First-principles data

Q: What does r²SCAN, against HSE06's band edges give for P on S's site in SrCuMgGaS4 in P31?
A: The defect's donor level, below the conduction-band bottom is 2.62 eV, the defect's acceptor level, above the valence-band top is 1.15 eV, the defect's deepest level, from the nearer band edge is 1.15 eV, the peak energy of the acceptor's emission is 1.62 eV and the defect's classical barrier to capture is 1.81 eV.

Q: What does GGA-PBEsol give for CrB-type vanadium monoboride?
A: The phonon-limited resistivity at 300 K along the best direction is 7.93 μΩ cm, the ratio of the highest to the lowest resistivity by direction is 1.51, the phonon-limited resistivity at 77 K by Ziman's formula is 0.31 μΩ cm, the rise of the phonon-limited resistivity with temperature at 300 K is 0.496 % per K, the Drude lifetime of the electrons at 300 K is 30.8 fs and the plasma energy in PBEsol is 4.20 eV.

Task: estimate the r²SCAN+rVV10 result for Ba4SeS3 in No. 65.
Answer: energy above hull 5 meV/atom, cohesive energy 5.03 eV/atom and density 4.49 g/cm³

Q: What does r²SCAN give for PtAs2 in Pnnm?
A: The permittivity at 633 nm (ε1) is 21 and the permittivity at 633 nm (ε2) is 22.

Task: estimate the HSE06+D3 result for Ge2H2Cl4 in No. 14.
Answer: computed band gap 5.5 eV

Q: What does PET-OMat-S (machine-learned potential) give for V5Ni in No. 10?
A: The shear modulus (Hill average) is 48.72 GPa, the Young's modulus (Hill average) is 134.2 GPa, the Poisson's ratio (Hill average) is 0.377, the longitudinal speed of sound in a polycrystal is 6.069 km/s, the transverse speed of sound in a polycrystal is 2.698 km/s and the elastic Debye temperature is 385.9 K.

Task: estimate the vdW-DF-cx result for calcite-type magnesium carbonate.
Answer: computed least direct gap 5.67 eV

Task: estimate the r²SCAN with HSE06 band edges result for the Al vacancy (VAl) in alpha-Al4SiC4 (2b position, (x, y, z) = (1/3, 2/3, 0.3), growth chemical potentials giving the defect its lowest E_form) (remark: further charges may be stable).
Answer: formation energy with Fermi level at valence band top (charge -2) 4.84 eV and formation energy with Fermi level at valence band top (charge -3) 5.96 eV

Task: estimate the r²SCAN+rVV10 result for Ba2OBr2 in Ibam.
Answer: electrons per atom (filled shells, Ba 5p) 6.0, band centre from the valence band top (filled shells, Ba 5p) -10.91 eV, electrons per atom (filled shells, O 2p) 5.5, band centre from the valence band top (filled shells, O 2p) -0.32 eV, electrons per atom (filled shells, Br 4p) 5.8 and band centre from the valence band top (filled shells, Br 4p) -2.03 eV

Task: estimate the r²SCAN+rVV10 result for NaCdAs in No. 129.
Answer: relative energy of the half-Heusler form 9 meV per atom

Task: estimate the r²SCAN result for the Na2Pd(NO3)4(010) surface in No. 14 (top layer a half layer of O, then N, 2 O, a half layer of O, O, N, Na, O, Pd, O, Na, N, O, 2 O, 2 O, N, N, 2 O, 2 O and O, from the bulk band edges).
Answer: surface electron affinity 5.2 eV

Task: estimate the Boltzmann equation in PET-MAD, on a structure that the potential relaxed and DFT didn't result for KTaTe2 in P63/mmc (temperature: 300).
Answer: share of the lattice thermal conductivity that is tunnelling between modes at 300 K by the Boltzmann equation in a learned potential 3.38 %, share of the heat-carrying phonons' scattering that is by four-phonon collisions at 300 K by the Boltzmann equation in a learned potential 9.7 %, free path beyond which half of the heat is carried at 300 K by the Boltzmann equation in a learned potential 18.4 nm, lattice thermal conductivity along a at 300 K by the Boltzmann equation in a learned potential 4.26 W/(m K), lattice thermal conductivity along b at 300 K by the Boltzmann equation in a learned potential 4.26 W/(m K) and lattice thermal conductivity along c at 300 K by the Boltzmann equation in a learned potential 2.10 W/(m K)

Task: estimate the r²SCAN result for NbSbO4 in No. 52.
Answer: net moment 0.0 μB/atom

Q: What does r²SCAN give for CdHg2Zn2S5 in No. 160 (remark: without LO-TO splitting)?
A: The top optical phonon is 332 cm-1.

Q: What does r²SCAN with HSE06 band edges give for an Al substitutional on Si (AlSi) in Be2Si2As3P in No. 5?
A: The transition level above valence band (0/-1) is 0.05 eV and the transition level below conduction band (0/-1) is 1.56 eV.

Q: What does r²SCAN shifted to the HSE06 gap give for Ba3PbTa2O9 in No. 164?
A: The onset of direct absorption at 1 per μm is 4.14 eV, the computed onset above band gap is 0.37 eV, the onset of direct absorption at 10 per μm is 4.33 eV, the direct absorption at 589 nm is 0.00 per μm and the efficiency of an ideal solar cell 0.5 μm thick by direct absorption is 0.1 %.